{"formula": "amorphous WO3", "case": "interstitial Li", "xc": "hybrid DFT (HSE06)", "remark": "this method failed its lab check; a learned potential made the glass; the carrier often lies away from the defect", "standard deviation of the (+1/0) trap level above EV among sites [eV]": 0.16}
{"formula": "a-O₆₀Y₄₀", "case": "fluorine dopant on an oxygen site", "xc": "hybrid DFT (HSE06)", "remark": "this method failed its lab check; a learned potential made the glass; the carrier often lies away from the defect", "standard deviation of the (+1/0) trap level above EV among sites [eV]": 0.15, "standard deviation of the (0/-1) trap level above EV among sites [eV]": 0.21, "standard deviation of the (+1/-1) trap level above EV among sites [eV]": 0.16}
{"formula": "a-O₆₀Ga₄₀", "case": "indium dopant on a gallium site", "xc": "hybrid DFT (HSE06)", "remark": "this method failed its lab check; a learned potential made the glass; often metastable", "standard deviation of the (0/-2) trap level above EV among sites [eV]": 0.27}
{"formula": "amorphous SiO2", "case": "interstitial Ag", "xc": "hybrid DFT (HSE06)", "remark": "this method failed its lab check; a learned potential made the glass; HSE06 spreads holes too much in silica; often metastable", "standard deviation of the (+2/+1) trap level above EV among sites [eV]": 0.13}
{"formula": "InGaZnO4 glass", "case": "Al_In", "xc": "hybrid DFT (HSE06)", "remark": "this method failed its lab check; a learned potential made the glass; the carrier often lies away from the defect", "standard deviation of the (+1/0) trap level above EV among sites [eV]": 0.33}
{"formula": "amorphous ZrSiO4", "case": "O vacancy", "xc": "hybrid DFT (HSE06)", "remark": "this method failed its lab check; a learned potential made the glass", "standard deviation of the (+2/+1) trap level above EV among sites [eV]": 0.40, "standard deviation of the (+1/0) trap level above EV among sites [eV]": 0.43, "standard deviation of the (0/-1) trap level above EV among sites [eV]": 0.21, "standard deviation of the (-1/-2) trap level above EV among sites [eV]": 0.42, "standard deviation of the (+2/0) trap level above EV among sites [eV]": 0.32}